Computed values

Calculations on SnSi3Ge2N8 [Pm, no. 6] with r²SCAN+D3(BJ)-ATM (remark: doubtful: it includes the strain energy of another functional's geometry) yield an energy relative to the composition-weighted average of SnSi5N8 and SnGe5N8 in their Pm forms of 16.40 meV per atom.